We ran DFT (PBE) on Bi2 Hg2 Li1 Pd1 [P4222] and found that its unit cell volume is 275.4 Å³ and its number of atoms in the cell is 12.

When Ag1 Se1 [Fm-3m] is calculated with DFT (PBEsol), the unit cell volume (8 atoms) is 157.7 Å³.

We ran EAM (force field) on Cu3 Ta1 Ti2 [P3m1] and found that its unit cell volume is 90.83 Å³ and its number of formula units Z is 1.

We ran r2SCAN meta-GGA on Ag2 Hf1 O3 [R3c] and found that its unit cell volume (hexagonal axes, 72 atoms) is 1079 Å³.

When Al1 Sb1 Zr1 [Pnma] is calculated with DFT (PBEsol), the unit cell volume is 247.9 Å³, the number of atoms in the cell is 12 and the volume per atom is 20.66 Å³.

When Pt3 Ta1 Ti4 [Cmmm] is calculated with DFT (PBEsol), the unit cell volume (Z = 2) is 249.4 Å³ and the volume per atom is 15.59 Å³.

When Fe1 Ge1 Pt2 [Fm-3m] is calculated with SevenNet-0 (machine-learned potential), the unit cell volume (Z = 4) is 244.5 Å³ and the volume per atom is 15.28 Å³.

When Au1 Sb1 Sn1 [F-43m] is calculated with r2SCAN meta-GGA, the unit cell volume is 312.8 Å³, the number of atoms in the cell is 12 and the volume per atom is 26.07 Å³.

When Bi1 Gd1 S3 [Pnma] is calculated with r2SCAN meta-GGA, the unit cell volume (20 atoms) is 479.0 Å³.

When Ge1 Sb2 Se4 [R3m] is calculated with vdW-DF2, the unit cell volume (hexagonal axes, 21 atoms) is 650.0 Å³.

When N3 Rb1 [P4/mmm] is calculated with r2SCAN meta-GGA, the unit cell volume is 77.91 Å³, the number of atoms in the cell is 4 and the volume per atom is 19.48 Å³.

We ran DFT (PBE) on Mg2ZnO3 [P-3m1] and found that its unit cell volume (6 atoms) is 58.74 Å³ and its volume per atom is 9.789 Å³.

When WCrN2 [I4mm] is calculated with SevenNet-l3i5 (machine-learned potential), the unit cell volume (Z = 2) is 87.06 Å³.

When Ba6Ge25 [P4132] is calculated with DFT-LDA, the unit cell volume is 2950 Å³ and the number of atoms in the cell is 124.

We ran DFT (PBEsol) on KAuF6 [R-3m] and found that its unit cell volume (hexagonal axes, 24 atoms) is 376.7 Å³.

We ran DFT (PBE) on Al1 Ga1 Hf2 [Cmmm] and found that its unit cell volume is 149.0 Å³ and its number of formula units Z is 2.